| Crystal | Space group | Functional | Density of states within about 0.2 eV of the Fermi level [states/eV per atom] |
|---|---|---|---|
| orthorhombic Pd₂Cd₅Ag | Cmmm | DFT (LDA) | 0.292 |